First-principles data

According to r2SCAN meta-GGA, MnNiAs4 [P2/m] has an energy above the hull (EAH) of 27 meV/atom, an E_coh of 3.49 eV atom⁻¹, a density of states at the Fermi energy of 0.37 per eV per atom, a bare Sommerfeld coefficient of 5.28 mJ/(mol K²) and a ρ of 6.65 g/cm3.
As measured, MgCu2 (Fd-3m) has a heat capacity of 73.41 J/(mol K) (290 to 373 K, mean over 17-100 C). At the r2SCAN meta-GGA level, C15 MgCu2 shows a constant-volume heat capacity at 50 K of 17.4 J/(mol K), a constant-volume heat capacity at 100 K of 45.3 J/(mol K), a constant-volume heat capacity at 200 K of 64.8 J/(mol K), a constant-volume heat capacity at 298 K of 70.2 J/(mol K), a constant-volume heat capacity at 600 K of 73.5 J/(mol K) and a constant-volume heat capacity at 1000 K of 74.4 J/(mol K).
According to r2SCAN+U, CaMnO2 [Pmmn] has a S_vib at 50 K of 3.6 J/(mol K), a S_vib at 100 K of 18.8 J/(mol K), a S_vib at 200 K of 56.4 J/(mol K), a S_vib at 298 K of 87.6 J/(mol K), a S_vib at 600 K of 151.2 J/(mol K) and a S_vib at 1000 K of 200.8 J/(mol K).
According to r2SCAN+rVV10, La6RhSb2 [P-62m] has an energy above the hull (EAH) of 42 meV/atom, an E_coh of 4.98 eV atom⁻¹, a density of states at the Fermi energy of 0.91 per eV per atom, a bare Sommerfeld coefficient of 19.35 mJ/(mol K²), a ρ of 7.04 g/cm3 and a formation enthalpy with spin-orbit coupling of -0.889 eV atom⁻¹.
At the r2SCAN+rVV10 level, Ag2MgSiSe4 [I-42m] shows a S_vib at 50 K of 64.0 J/(mol K), a S_vib at 100 K of 135.2 J/(mol K), a S_vib at 200 K of 240.0 J/(mol K), a S_vib at 298 K of 312.0 J/(mol K), a S_vib at 600 K of 445.6 J/(mol K) and a S_vib at 1000 K of 546.4 J/(mol K).
According to PBEsol+DMFT, Ti2CoPd2Si4 [P-3m1] (-0.8% uniaxial strain along [11-20]) has a linear specific heat coefficient γ of 18.657 mJ/(mol K²).
At the r2SCAN meta-GGA level, Cu15Zn [P4/mmm] shows an energy above the hull (EAH) of 1 meV/atom, an E_coh of 3.76 eV atom⁻¹, a density of states at the Fermi energy of 0.29 per eV per atom, a bare Sommerfeld coefficient of 10.7 mJ/(mol K²) and a ρ of 9.15 g/cm3.
At the r2SCAN meta-GGA level, AgPdO(PO4) [P-1] shows a constant-volume heat capacity at 50 K of 30.4 J/(mol K), a constant-volume heat capacity at 100 K of 66.4 J/(mol K), a constant-volume heat capacity at 200 K of 114.4 J/(mol K), a constant-volume heat capacity at 298 K of 142.4 J/(mol K), a constant-volume heat capacity at 600 K of 179.2 J/(mol K) and a constant-volume heat capacity at 1000 K of 191.2 J/(mol K).
According to r2SCAN meta-GGA, YNi2Sn [P63/mmc] has an energy above the hull (EAH) of 30 meV/atom, an E_coh of 4.68 eV atom⁻¹, a density of states at the Fermi energy of 0.55 per eV per atom, a bare Sommerfeld coefficient of 5.20 mJ/(mol K²), a ρ of 7.67 g/cm3 and a formation enthalpy with spin-orbit coupling of -0.513 eV atom⁻¹.
At the r2SCAN meta-GGA level, MgTiCo4 [F-43m] shows an energy above the hull (EAH) of 26 meV/atom, an E_coh of 4.33 eV atom⁻¹, a density of states at the Fermi energy of 1.14 per eV per atom, a bare Sommerfeld coefficient of 16.20 mJ/(mol K²) and a ρ of 6.68 g/cm3.
According to r2SCAN meta-GGA, Mg2ZnAl [Amm2] has an energy above the hull (EAH) of 43 meV/atom, an E_coh of 2.15 eV atom⁻¹, a density of states at the Fermi energy of 0.33 per eV per atom, a bare Sommerfeld coefficient of 3.16 mJ/(mol K²) and a ρ of 3.14 g/cm3.
At the PBEsol+DMFT level, ScPtPdZn [I-4m2] shows a linear specific heat coefficient γ of 3.620 mJ/(mol K²).
At the r2SCAN meta-GGA level, Pd4CuAl5 [P4/mmm] shows an energy above the hull (EAH) of 28 meV/atom, an E_coh of 4.59 eV atom⁻¹, a density of states at the Fermi energy of 0.25 per eV per atom, a bare Sommerfeld coefficient of 6.0 mJ/(mol K²) and a ρ of 7.42 g/cm3.
At the r2SCAN meta-GGA level, Nb2CoIr9 [P4/mmm] shows an energy above the hull (EAH) of 35 meV/atom, an E_coh of 7.23 eV atom⁻¹, a density of states at the Fermi energy of 0.59 per eV per atom, a bare Sommerfeld coefficient of 16.7 mJ/(mol K²), a ρ of 18.91 g/cm3 and a formation enthalpy with spin-orbit coupling of -0.417 eV atom⁻¹.
According to r2SCAN meta-GGA, Mg4Ni3Rh [R-3m] has an energy above the hull (EAH) of 50 meV/atom, an E_coh of 3.49 eV atom⁻¹, a density of states at the Fermi energy of 0.18 per eV per atom, a bare Sommerfeld coefficient of 3.44 mJ/(mol K²) and a ρ of 5.62 g/cm3.
At the PBEsol+DMFT level, CoIr5Ni3 [P31m] shows a linear specific heat coefficient γ of 41.022 mJ/(mol K²).
According to PBEsol+DMFT, VFe3 [Pm-3m] has a linear specific heat coefficient γ of 32.636 mJ/(mol K²).
According to r2SCAN meta-GGA, Mg2Zr2Ag [I4/mmm] has an energy above the hull (EAH) of 2 meV/atom, an E_coh of 3.63 eV atom⁻¹, a density of states at the Fermi energy of 0.64 per eV per atom, a bare Sommerfeld coefficient of 7.50 mJ/(mol K²) and a ρ of 5.33 g/cm3.
At the PBEsol+DMFT level, HfTi2Zn3 [P4/mmm] shows a linear specific heat coefficient γ of 3.810 mJ/(mol K²).
At the r2SCAN meta-GGA level, TiFeCoZn [Pmmm] shows an energy above the hull (EAH) of 169 meV/atom, an E_coh of 4.00 eV atom⁻¹, a density of states at the Fermi energy of 0.29 per eV per atom, a bare Sommerfeld coefficient of 2.72 mJ/(mol K²) and a ρ of 7.47 g/cm3.
According to r2SCAN meta-GGA, Zr4AlSi [P4/mcc] has an energy above the hull (EAH) of 24 meV/atom, an E_coh of 5.76 eV atom⁻¹, a density of states at the Fermi energy of 0.73 per eV per atom, a bare Sommerfeld coefficient of 10.38 mJ/(mol K²) and a ρ of 5.76 g/cm3.
At the r2SCAN meta-GGA level, amorphous Fe48B30Co22 (remark: a learned potential made the glass) shows a vibrational contribution to the entropy at 300 K of 2.72 k_B per atom and a zero-point energy of 55.7 meV/atom.
At the r2SCAN+rVV10 level, MgZnSe2 [Pnma] shows a S_vib at 50 K of 22.8 J/(mol K), a S_vib at 100 K of 56.0 J/(mol K), a S_vib at 200 K of 108.8 J/(mol K), a S_vib at 298 K of 144.8 J/(mol K), a S_vib at 600 K of 212.0 J/(mol K) and a S_vib at 1000 K of 262.4 J/(mol K).
At the r2SCAN+rVV10 level, Rb4TlNp3Se8 [R-3m] shows an energy above the hull (EAH) of 16 meV/atom, an E_coh of 4.16 eV atom⁻¹, a density of states at the Fermi energy of 0.30 per eV per atom, a bare Sommerfeld coefficient of 11.2 mJ/(mol K²), a ρ of 6.13 g/cm3 and a formation enthalpy with spin-orbit coupling of -1.487 eV atom⁻¹.